DFT results

Calculations on PtDyGe [No. 62] with DFT (r2SCAN) yield a unit cell volume (12 atoms) of 231.0 Å³.
Calculations on Ti2WMoSi4 [No. 25] with SevenNet-l3i5 (machine-learned potential) yield a unit-cell volume (8 atoms) of 119.3 Å³.
With DFT-PBE, we obtain for PtCoRuSi6 [No. 107] a volume of the unit cell of 265.0 Å³ and a number of formula units Z of 2.
Calculations on FeIr4 [R-3m] with OFR2 yield a unit-cell volume (hexagonal axes, 15 atoms) of 205.3 Å³.
Calculations on BeCsBr2Cl [No. 36] with DFT (r2SCAN) yield a unit cell volume (20 atoms) of 652.7 Å³.
Calculations on Ni4ZrS4 [No. 121] with HSE12 yield a volume of the conventional unit cell of 296.4 Å³ and a number of formula units Z of 2.
With DFT-PBE, we obtain for minrecordite (ZnCaC2O6) a unit cell volume (hexagonal axes) of 334.2 Å³ and a number of atoms in the cell of 30.
Calculations on Sn4Zn3AuSr2 [No. 115] with DFT (r2SCAN) yield a cell volume V of 245.5 Å³, a number of formula units Z of 1 and a volume per atom of 24.55 Å³.
Calculations on WCaO4 [No. 88] with mBEEF yield a volume of the conventional unit cell of 325.4 Å³ and a number of atoms in the cell of 24.
Calculations on NbV2C3 [No. 164] with DFT-PBE yield a cell volume V of 58.66 Å³, a number of formula units Z of 1 and a volume per atom of 9.777 Å³.
Calculations on AlLiSi2As4 [No. 82] with DFT (r2SCAN) yield a volume of the unit cell of 345.4 Å³ and a number of formula units Z of 2.
Calculations on Ge5Si7 [No. 8] with MACE-MPA-0 (machine-learned potential) yield a volume of the conventional unit cell (Z = 2) of 516.2 Å³.
Calculations on AlPd2Sr2 [No. 43] with rev-vdW-DF2 yield a unit cell volume (Z = 8) of 985.1 Å³.
With DFT-PBE, we obtain for Ti2HfSr3O9 [No. 123] a unit cell volume of 194.1 Å³, a number of atoms in the cell of 15 and a volume per atom of 12.94 Å³.
With DFT-PBEsol, we obtain for Fe6ZrSi6 [No. 191] (remark: not the ground state) a volume of the conventional unit cell (13 atoms) of 157.0 Å³.
Calculations on zinc-blende HfC with DFT (r2SCAN) yield a cell volume V (8 atoms) of 127.5 Å³ and a volume per atom of 15.94 Å³.
With WC, we obtain for HfSiO4 [No. 65] a unit cell volume of 121.0 Å³ and a number of atoms in the cell of 12.
Calculations on AgY2Mg [No. 225] with PET-OMAD-S (machine-learned potential) yield a volume of the conventional unit cell (Z = 4) of 392.5 Å³.
With r2SCAN+rVV10, we obtain for Ga4SnSb2Te [I-4] a cell volume (Z = 2) of 463.2 Å³.
With SevenNet-l3i5 (machine-learned potential), we obtain for AlScCu2O4 [No. 166] a volume of the conventional unit cell (hexagonal axes) of 557.5 Å³, a number of formula units Z of 6 and a volume per atom of 11.62 Å³.
Calculations on Pt3Na2Ge [No. 166] with DFT (r2SCAN) yield a unit cell volume (hexagonal axes, Z = 3) of 310.5 Å³.
With DFT (r2SCAN), we obtain for ZrAs2O7 [P21/c] a volume of the conventional unit cell (40 atoms) of 640.4 Å³.
Calculations on CeMoO4Cl [Pc] with DFT-PBEsol yield a unit cell volume of 419.4 Å³, a number of formula units Z of 4 and a volume per atom of 14.98 Å³.
With rVV10, we obtain for AuGdSTe [No. 166] a volume of the conventional unit cell (hexagonal axes) of 670.3 Å³, a number of formula units Z of 6 and a volume per atom of 27.93 Å³.